Calculations on RbDy2CuSe4 [Cmcm] with r2SCAN meta-GGA yield a unit cell volume of 838.7 Å³ and a number of atoms in the cell of 32.

With rev-vdW-DF2, we obtain for TiBr2 [P-3m1] a unit-cell volume (Z = 1) of 73.14 Å³ and a volume per atom of 24.38 Å³.

With r2SCAN+rVV10, we obtain for zircon-type ErPO4 a volume of the unit cell (Z = 4) of 276.2 Å³ and a volume per atom of 11.51 Å³.

With WC, we obtain for Nb2Zr2TiN5 [R-3m] a volume of the conventional unit cell (hexagonal axes) of 326.3 Å³ and a number of formula units Z of 3.

With PET-MAD-S 1.6 (machine-learned potential), we obtain for BaPtIn [P-6m2] a unit cell volume of 89.73 Å³ and a number of formula units Z of 1.

With r2SCAN+rVV10, we obtain for Cs3Sc3ZrTe8 [R-3m] a unit cell volume (hexagonal axes, Z = 3) of 1660 Å³.

Calculations on ZrN [P63/mmc] with SCAN yield a cell volume V of 48.12 Å³ and a number of formula units Z of 2.

With r2SCAN meta-GGA, we obtain for spinel CdAl2O4 [Fd-3m] a volume of the conventional unit cell (Z = 8) of 586.3 Å³ and a volume per atom of 10.47 Å³.

Calculations on CuIn2 [P4/mmm] with HSE06 hybrid DFT yield a volume of the unit cell of 65.15 Å³, a number of atoms in the cell of 3 and a volume per atom of 21.72 Å³.

Calculations on Ba3CeNiO6 [R-3c] with r2SCAN meta-GGA yield a volume of the unit cell (hexagonal axes) of 1073 Å³, a number of formula units Z of 6 and a volume per atom of 16.26 Å³.

Calculations on GaAl3P2As2 [P3m1] with DFT (PBEsol) yield a unit cell volume (8 atoms) of 172.4 Å³ and a volume per atom of 21.55 Å³.

With r2SCAN+rVV10, we obtain for BiSc4Te3 [R3m] a volume of the conventional unit cell (hexagonal axes, Z = 3) of 615.6 Å³.

Calculations on 1T-TiSe2 with PBE+D3(BJ) yield a unit cell volume (Z = 1) of 61.49 Å³ and a volume per atom of 20.50 Å³.

With HSE06 hybrid DFT, we obtain for IrPtRh2 [P2/m] a cell volume of 56.03 Å³, a number of formula units Z of 1 and a volume per atom of 14.01 Å³.

Calculations on In3Se2 [C2/m] with N12 yield a cell volume of 267.7 Å³, a number of formula units Z of 2 and a volume per atom of 26.77 Å³.

With PET-OMAD-S (machine-learned potential), we obtain for AuIn2AgSn [Amm2] a cell volume (20 atoms) of 431.5 Å³.